Calculations on ordered CoIn0.5Al0.5O3 in P2_12_12_1, No. 19 with r2SCAN+U yield a cell volume V of 748.0 Å³ and a number of atoms in the cell of 80.
With r2SCAN+rVV10, we obtain for BaPtS2 in P4/mbm, No. 127 a cell volume V of 182.8 Å³ and a number of formula units Z of 2.
Calculations on PbGe in F-43m, No. 216 with LDA yield a cell volume V (Z = 4) of 249.7 Å³.
With r2SCAN+U, we obtain for La2CuAlO6 in R-3 a cell volume V (hexagonal axes) of 339.3 Å³ and a number of atoms in the cell of 30.
With SOGGA, we obtain for W2IrPt in P4/mmm, No. 123 a cell volume V (Z = 1) of 59.07 Å³ and a volume per atom of 14.77 Å³.
Calculations on Sn2TeS in Pmc21 with r2SCAN+rVV10 yield a cell volume V of 231.0 Å³, a number of atoms in the cell of 8 and a volume per atom of 28.87 Å³.
Calculations on LaNiGa in C2/m with SevenNet-l3i5 (machine-learned potential) yield a cell volume V (12 atoms) of 245.1 Å³ and a volume per atom of 20.43 Å³.
Calculations on Ca6InO8 in Fm-3m with r2SCAN yield a cell volume V of 868.2 Å³ and a number of atoms in the cell of 60.
Calculations on ZnCdCu4O6 in Pmm2, No. 25 with SevenNet-l3i5 (machine-learned potential) yield a cell volume V of 140.5 Å³ and a number of formula units Z of 1.
With LDA, we obtain for MgHg3Te4 in P3m1 a cell volume V of 266.7 Å³ and a number of formula units Z of 1.
Calculations on TaNiGa2 in I4/mmm, No. 139 with SevenNet-l3i5 (machine-learned potential) yield a cell volume V (8 atoms) of 121.9 Å³.
With r2SCAN, we obtain for FeGeP in Pmn2_1, No. 31 a cell volume V (Z = 2) of 84.12 Å³ and a volume per atom of 14.02 Å³.
Calculations on Li2SrSnTe4 in I-42m, No. 121 with BLYP (remark: doubtful: it relaxed to a cell whose proportions differ from the given one's by over 8%) yield a cell volume V of 575.5 Å³ and a number of formula units Z of 2.
With r2SCAN, we obtain for Cs2SrAs2O6 in R-3m a cell volume V (hexagonal axes, 33 atoms) of 650.1 Å³ and a volume per atom of 19.70 Å³.
With vdW-DF3-opt1, we obtain for Ag2CuAu2 in I4mm, No. 107 a cell volume V (Z = 2) of 159.3 Å³.
With r2SCAN+U, we obtain for Cs2RbCrO4 in Pmmn, No. 59 a cell volume V of 359.7 Å³ and a number of formula units Z of 2.
With HSE06, we obtain for BaGa4Al3 in P4/mmm, No. 123 a cell volume V of 174.0 Å³, a number of formula units Z of 1 and a volume per atom of 21.75 Å³.
With r2SCAN+rVV10, we obtain for LaCN2Br in P2_1/m, No. 11 a cell volume V of 167.8 Å³, a number of atoms in the cell of 10 and a volume per atom of 16.78 Å³.
With LDA, we obtain for fluorite calcium fluoride a cell volume V of 154.6 Å³ and a number of atoms in the cell of 12.
Calculations on NaAlTe2 in I4/mcm with PBEsol yield a cell volume V (16 atoms) of 447.7 Å³ and a volume per atom of 27.98 Å³.
With MACE-MPA-0 (machine-learned potential), we obtain for Ru7Si2O12 in C2/c, No. 15 (remark: doubtful: it relaxed to a cell whose proportions differ from the given one's by over 8%) a cell volume V (Z = 4) of 908.8 Å³ and a volume per atom of 10.82 Å³.
Calculations on HfCu2In in Fm-3m, No. 225 with HSE06 yield a cell volume V of 260.6 Å³ and a number of formula units Z of 4.
With PET-MAD-S 1.6 (machine-learned potential), we obtain for Mg8RhAu3 in C2/m, No. 12 a cell volume V of 432.1 Å³, a number of atoms in the cell of 24 and a volume per atom of 18.00 Å³.
With PET-MAD-S 1.6 (machine-learned potential), we obtain for Ta3Nb5AlGaGe2 in P1, No. 1 a cell volume V of 203.3 Å³ and a number of formula units Z of 1.
Calculations on Gd2Ru3Al in R-3m, No. 166 with r2SCAN yield a cell volume V (hexagonal axes) of 327.8 Å³ and a number of formula units Z of 3.
With PBEsol, we obtain for Cu2AgAl in Fm-3m, No. 225 a cell volume V of 216.5 Å³, a number of formula units Z of 4 and a volume per atom of 13.53 Å³.
With r2SCAN+rVV10, we obtain for Bi2MoO5 in Pca2_1, No. 29 a cell volume V (Z = 8) of 938.9 Å³ and a volume per atom of 14.67 Å³.
With PBE, we obtain for Cd4Te3Se in P6_3mc, No. 186 a cell volume V of 553.0 Å³ and a number of formula units Z of 2.
Calculations on cubic cesium lead bromide in Pm-3m, No. 221 with MACE-MPA-0 (machine-learned potential) yield a cell volume V of 217.4 Å³, a number of atoms in the cell of 5 and a volume per atom of 43.48 Å³.
Calculations on cuprous oxide (Cu2O) in Pn-3m, No. 224 with PBE yield a cell volume V of 79.98 Å³, a number of atoms in the cell of 6 and a volume per atom of 13.33 Å³.
With PET-OMat-S (machine-learned potential), we obtain for WTa6 in I4/mmm a cell volume V (Z = 2) of 250.7 Å³.
Calculations on Cs2Al2Sb2S in C2/m, No. 12 with PET-OMAD-S (machine-learned potential) yield a cell volume V of 459.5 Å³, a number of formula units Z of 2 and a volume per atom of 32.82 Å³.